DFT results

compound & space group & case & method & remark & result \\
\hline
CoPt$_4$ & I4/mmm & - & DFT (r2SCAN) & metallic, and in good metals electrons carry most of the heat & bulk over shear modulus 3.07; longitudinal sound speed 4.36 km/s; transverse sound speed 2.08 km/s; mean sound speed 2.33 km/s; Debye temperature 285 K; minimum lattice thermal conductivity 0.79 W/(m K) \\
NaAl(CO$_3$)(OH)$_2$ (dihydroxyaluminum sodium carbonate) & Imma & hole carriers & r2SCAN + spin-orbit coupling & The holes are so heavy that they may hop rather than move in bands, which the calculation assumes & Seebeck coefficient at 900 K (doping 1e+18 per cm³) 831 μV/K; Seebeck coefficient at 900 K (doping 1e+19 per cm³) 633 μV/K; Seebeck coefficient at 900 K (doping 1e+20 per cm³) 434 μV/K; Seebeck coefficient at 900 K (doping 1e+21 per cm³) 234 μV/K \\
Cd3MnTe4 & Pmm2 & - & DFT (r2SCAN) & - & lowest optical vibration at Γ 34 cm⁻¹ \\
TiPt$_8$ & I4/mmm & neutral V$_\text{Pt}$ defect, Wyck. 8h, x/a = 0.34, y/b = 0.34, z/c = 0, Pt-rich chemical potentials & DFT (r2SCAN) & - & formation energy 0.98 eV \\
Si (001) contacted by ErAs & - & - & r2SCAN with HSE06 band edges & this method failed its lab check; 4f levels left out & electron barrier 0.24 eV; hole barrier 0.88 eV \\
Y$_4$InC$_2$Bi & P$\bar{6}$m2 & - & DFT (r2SCAN) & - & field gradient Vzz (In) -35.7 ×10²¹ V/m²; field gradient's asymmetry (In) 0.00; quadrupole coupling size (In) 667 MHz; highest NQR line (In) 111 MHz; field gradient Vzz (C) 0.48 ×10²¹ V/m²; field gradient's asymmetry (C) 0.00 \\
CuSnSb & P3m1 & - & hybrid DFT (HSE06) & - & calculated band gap with spin-orbit coupling 0.00 eV \\
La$_2$Ni$_3$AuGe$_4$ & P$\bar{4}$m2 & - & DFT (r2SCAN) & - & mean interband ε2 from 800 to 2500 nm 28 \\
KCeUS$_4$ & Imma & - & hybrid DFT (HSE06) & - & calculated band gap 2.42 eV \\
TiVAl & P6$_3$/mmc & - & DFT (r2SCAN) & - & log moment slope with log volume 1.90; hydrostatic bulk modulus 113 GPa \\
Ti$_2$Se & P6$_3$/mmc & - & DFT (r2SCAN) & - & net magnetic moment 0.00 μB per atom \\
RhSb$_3$Se$_3$S$_5$ & Cm & - & DFT (LDA) & - & calculated band gap 0.00 eV \\